## intermetallic Hf$_{2}$MoAg (space group Fm$\bar{3}$m, #225)
r2SCAN results
cell volume (Z = 4): 296.6 Å³

## Pd4Ag (space group R-3m)
PET-OMat-S (machine-learned potential) results
cell volume (hexagonal axes, 15 atoms): 236.1 Å³

## Ru2TiSb (space group I4/mmm)
r2SCAN-L results
cell volume: 124.6 Å³
number of formula units Z: 2

## L10 iron platinum
BEEF-vdW results
cell volume: 28.44 Å³
number of formula units Z: 1
volume per atom: 14.22 Å³